Simulation summary

| compound | symmetry | functional | result |
|---|---|---|---|
| BaPd2Zn9 intermetallic | I41/amd, no. 141 | r²SCAN | PDOS(E_F) of barium 5d orbitals per eV per atom of Ba 1.23; PDOS(E_F) of palladium 4d orbitals per eV per atom of Pd 0.23; PDOS(E_F) of zinc 3d orbitals per eV per atom of Zn 0.009 |
| ZrPd6Pt2 intermetallic | P42/mnm, no. 136 | r²SCAN | PDOS(E_F) of zirconium 4d orbitals per eV per atom of Zr 0.21; PDOS(E_F) of palladium 4d orbitals per eV per atom of Pd 0.94; PDOS(E_F) of platinum 5d orbitals per eV per atom of Pt 1.10 |
| Sr2Pt4Zn5 intermetallic | Fmmm, no. 69 | r²SCAN | PDOS(E_F) of strontium 4d orbitals per eV per atom of Sr 0.27; PDOS(E_F) of platinum 5d orbitals per eV per atom of Pt 0.10; PDOS(E_F) of zinc 3d orbitals per eV per atom of Zn 0.007 |
| Pd6CuSb (palladium copper antimonide) | C2/m, no. 12 | r²SCAN | PDOS(E_F) of palladium 4d orbitals per eV per atom of Pd 0.35; PDOS(E_F) of copper 3d orbitals per eV per atom of Cu 0.21; PDOS(E_F) of antimony 5s orbitals per eV per atom of Sb 0.075; PDOS(E_F) of antimony 5p orbitals per eV per atom of Sb 0.35 |